DFT results

crystal, symmetry, functional, result
ScBa2O3F, #107, r2SCAN, electron mass (in the ab plane) 0.53 m_e; electron mass (along c) 0.70 m_e
K3NS2O6·H2O, #2, r2SCAN, electron mass (at 18° from the normal to the ac plane) 0.53 m_e; electron mass (at 23° from a) 0.54 m_e; electron mass (at 21° from [11−1]) 0.57 m_e
RbSbSO4F2, #33, r2SCAN, electron mass (along c) 1.4 m_e; electron mass (along b) 10 m_e; electron mass (along a) 18 m_e
CrOBr, Pmmn, r²SCAN+U+rVV10, electron mass (along a) 1.1 m_e; electron mass (along b) 1.7 m_e; electron mass (along c) 3.0 m_e
Ra2CuO3, Immm, r2SCAN, electron mass (along b) 0.37 m_e; electron mass (along c) 4.7 m_e; electron mass (along a) 45 m_e
AlBiO3, #140, r2SCAN, electron mass (in the ab plane) 0.21 m_e; electron mass (along c) 0.40 m_e
Cr2BaO7, #15, r2SCAN, electron mass (at 5° from the normal to the bc plane) 7.2 m_e; electron mass (along b) 11 m_e; electron mass (at 5° from c) 13 m_e
Zr3Ba4O10, #139, r2SCAN, electron mass (in the ab plane) 0.38 m_e
Hf2ON2, #1, r2SCAN, electron mass (at 14° from [01−1]) 0.63 m_e; electron mass (at 14° from the normal to the bc plane) 0.70 m_e; electron mass (at 5° from [011]) 0.76 m_e
KBe2BO3F2, #167, r2SCAN, electron mass (in the ab plane) 0.64 m_e; electron mass (along c) 0.51 m_e
K2Y2HfSe6, C2/m, r²SCAN+rVV10, electron mass (along b) 0.38 m_e; electron mass (at 6° from the normal to the bc plane) 0.75 m_e; electron mass (at 6° from c) 1.5 m_e
Na3Cr2PuS6, C2/m, r2SCAN, electron mass (along b) 1.1 m_e; electron mass (at 7° from [101]) 1.2 m_e; electron mass (at 2° from [10−1]) 3.7 m_e